Calculated properties

| Crystal | Space group | Functional | Result |
|---|---|---|---|
| hexagonal Ca$_{5}$Sn$_{3}$ | P6$_{3}$/mcm, no. 193 | r2SCAN | density 3.58 g/cm3; energy relative to competing phases 47 meV atom⁻¹; cohesive energy (E$_{coh}$) 3.24 eV per atom; D(E$_{F}$) 0.76 per eV per atom |
| tetragonal Fe$_{4}$CoRhPd$_{2}$ | I4/mmm, no. 139 | r2SCAN | density 9.38 g/cm3; energy relative to competing phases 108 meV atom⁻¹; cohesive energy (E$_{coh}$) 4.71 eV per atom; D(E$_{F}$) 0.80 per eV per atom |
| orthorhombic RbPt$_{2}$HgTl | Pmmm, no. 47 | r2SCAN | density 11.43 g/cm3; cohesive energy (E$_{coh}$) 3.06 eV per atom; D(E$_{F}$) 0.36 per eV per atom |
| CaTm4C2O3 | R-3m | r2SCAN | density 9.18 g/cm3; energy relative to competing phases 19 meV atom⁻¹ |
| cubic Zr$_{2}$RhCu | Fm$\bar{3}$m, no. 225 | r2SCAN | density 8.26 g/cm3; cohesive energy (E$_{coh}$) 5.63 eV per atom; D(E$_{F}$) 0.87 per eV per atom |
| tetragonal KAcNb$_{2}$O$_{6}$ | P4/mmm, no. 123 | r2SCAN | density 6.80 g/cm3; energy relative to competing phases 12 meV atom⁻¹; cohesive energy (E$_{coh}$) 6.44 eV per atom; D(E$_{F}$) 0.29 per eV per atom |
| hexagonal NaGaOSe | P6$_{3}$/m, no. 176 | r2SCAN | density 2.94 g/cm3; energy relative to competing phases 3 meV atom⁻¹; cohesive energy (E$_{coh}$) 3.86 eV per atom |
| Fe2CuAl | F-43m | r2SCAN | density 6.89 g/cm3; energy relative to competing phases 73 meV atom⁻¹; cohesive energy (E$_{coh}$) 4.31 eV per atom; D(E$_{F}$) 0.47 per eV per atom |
| hexagonal ZnPt | P$\bar{6}$m2, no. 187 | PBEsol | density 15.12 g/cm3; average nearest-neighbour interatomic distance 2.625 Å; unit cell dimension a 2.837 Å; c-axis lattice parameter 4.103 Å; ⟨d$_{NN}$⟩ (Zn site, 12-fold coordination) 2.731 Å |
| orthorhombic CsLiF$_{2}$ | Cmcm, no. 63 | r2SCAN | density 4.24 g/cm3; energy relative to competing phases 48 meV atom⁻¹; cohesive energy (E$_{coh}$) 3.98 eV per atom |
| CsMoF4 | P2/m | r2SCAN | density 4.39 g/cm3; cohesive energy (E$_{coh}$) 4.45 eV per atom |
| Ir3Se2Br5 | P-1 | r²SCAN+D4 | density 7.65 g/cm3 |